{"compound": "CdFeOS", "space_group": "R3m", "method": "GGA-PBEsol", "volume of the unit cell (hexagonal axes) [Å³]": 167.2, "number of atoms in the cell": 12}
{"compound": "TaCuGa2", "space_group": "P4/mmm", "method": "r²SCAN", "volume of the unit cell [Å³]": 58.23, "number of atoms in the cell": 4}
{"compound": "FeRu", "space_group": "Cmmm, #65", "method": "PET-OMat-S (machine-learned potential)", "volume of the unit cell [Å³]": 52.81, "number of formula units Z": 2}
{"compound": "calcium fluoride (CaF2)", "space_group": "P4/mmm, #123", "method": "PET-MAD-S 1.6+D3(BJ) (machine-learned potential)", "volume of the unit cell (3 atoms) [Å³]": 40.30, "volume per atom [Å³]": 13.43}
{"compound": "Hg3AsS4Cl", "space_group": "R3m, #160", "method": "r²SCAN+rVV10", "volume of the unit cell (hexagonal axes) [Å³]": 709.6, "number of formula units Z": 3}
{"compound": "LiF", "space_group": "Pnma", "method": "r²SCAN", "volume of the unit cell (16 atoms) [Å³]": 136.6}
{"compound": "copper zinc silicon sulfide (Cu2ZnSiS4)", "space_group": "Pmn2_1, #31", "method": "r²SCAN", "volume of the unit cell (16 atoms) [Å³]": 286.6, "volume per atom [Å³]": 17.91}
{"compound": "Rb2SnSeTe", "space_group": "P21/m", "method": "GGA-PBEsol", "volume of the unit cell (Z = 2) [Å³]": 413.3}
{"compound": "PdRbTeO6", "space_group": "P312, #149", "method": "r²SCAN", "volume of the unit cell [Å³]": 149.5, "number of atoms in the cell": 9}
{"compound": "OsCrTa2", "space_group": "P4/mmm, #123", "method": "PET-OMat-S (machine-learned potential)", "volume of the unit cell [Å³]": 62.15, "number of formula units Z": 1, "volume per atom [Å³]": 15.54}
{"compound": "TiSi5C6", "space_group": "P31m", "method": "GGA-PBE", "volume of the unit cell [Å³]": 131.1, "number of atoms in the cell": 12}
{"compound": "RuReBaP2", "space_group": "I-4m2, #119", "method": "GGA-PBE", "volume of the unit cell (Z = 2) [Å³]": 203.9}
{"compound": "FeGa3", "space_group": "P42/mnm", "method": "optB86b-vdW", "volume of the unit cell [Å³]": 253.0, "number of atoms in the cell": 16}
{"compound": "sodium tungstate (Na2WO4)", "space_group": "C2/c, #15", "method": "GGA-PBE", "volume of the unit cell (28 atoms) [Å³]": 385.8}
{"compound": "BiSb2Te3", "space_group": "P-3m1, #164", "method": "DFT-LDA", "volume of the unit cell [Å³]": 374.3, "number of atoms in the cell": 12}
{"compound": "Ga2CuPdCa", "space_group": "I-4m2, #119", "method": "r²SCAN", "volume of the unit cell (Z = 2) [Å³]": 184.6, "volume per atom [Å³]": 18.46}
{"compound": "GaHg2CuSeS3", "space_group": "P1, #1", "method": "vdW-DF-cx", "volume of the unit cell [Å³]": 184.4, "number of atoms in the cell": 8}
{"compound": "Sc2O3", "space_group": "R-3c", "method": "r²SCAN+rVV10", "volume of the unit cell (hexagonal axes, 30 atoms) [Å³]": 348.0}
{"compound": "Sn6Ni3Li17", "space_group": "P31m, #157", "method": "GGA-PBE", "volume of the unit cell [Å³]": 439.7, "number of atoms in the cell": 26, "volume per atom [Å³]": 16.91}
{"compound": "Al2Rh3Mg2", "space_group": "R-3m, #166", "method": "r²SCAN", "volume of the unit cell (hexagonal axes, 21 atoms) [Å³]": 330.8}
{"compound": "HgCd2MgTe4", "space_group": "I-4, #82", "method": "HSE", "volume of the unit cell (16 atoms) [Å³]": 558.8, "volume per atom [Å³]": 34.92}
{"compound": "Cd4Hg2TeSSe4", "space_group": "Cm, #8", "method": "HSE", "volume of the unit cell [Å³]": 708.4, "number of atoms in the cell": 24, "volume per atom [Å³]": 29.52}
{"compound": "Hg4Ti5", "space_group": "P4/nmm, #129", "method": "r²SCAN", "volume of the unit cell (18 atoms) [Å³]": 336.8}
{"compound": "Pd3ScIn2", "space_group": "P4/mmm, #123", "method": "MACE-MPA-0 (machine-learned potential)", "volume of the unit cell (Z = 1) [Å³]": 107.8}